First-principles data

crystal, symmetry, method, ρλ product along the least favorable axis [×10⁻¹⁶ Ω m²]
tetragonal CaMg4Sn5, No. 123, r²SCAN, 15.2